Calculated properties

| Formula | Space group | Case | expt. | Method | Result |
|---|---|---|---|---|---|
| eta′-Cu6Sn5 | - | - | Cu6Sn5 (NiAs type, P63/mmc): density = 8.28 g/cm³ | r²SCAN+rVV10 | ρ_calc 8.46 g/cc; energy relative to competing phases 7 meV atom⁻¹; energy of cohesion 3.84 eV/atom; electronic density of states at the Fermi level N(E_F) 0.30 per eV per atom |
| Ta2MoGa | #123 | - | - | DFT (r2SCAN) | formation energy -0.2 eV/atom |
| TiTa2W8 | C2/m | - | - | DFT (r2SCAN) | L* 79; colour parameter a* 1; b* 3; C* (CIELAB color) 3 |
| C4H4Br2O2 | #61 | - | - | r²SCAN+rVV10 | CBM effective mass 1.80 m₀ |
| Y3AsO6 | #36 | - | - | DFT (r2SCAN) | avg. Bader vol. (Y) 12.8 Å³; avg. Bader vol. (As) 15.4 Å³; avg. Bader vol. (O) 14.6 Å³ |
| La2Rh2Sn | #15 | - | - | DFT (r2SCAN) | C11 124 GPa; C12 80.1 GPa; C13 70.4 GPa; C22 115 GPa; C23 82.3 GPa; C33 122 GPa |
| CsBrF2 | #58 | biaxially strained by +1.5% in the (010) plane, cell otherwise fixed | - | DFT (r2SCAN) | minimum optical phonon frequency ω_min at the Γ point (imaginary modes negative) 25.93 cm⁻¹; mean high-frequency relative permittivity 2.232; directionally averaged long-wavelength refractive index 1.494 |
| Tl3Ho2ScSe6 | #12 | - | - | r²SCAN+rVV10 | effective mass of holes along c* 0.15 m₀; hole effective mass along the a axis 0.47 m₀; hole effective mass along the b axis 0.47 m₀ |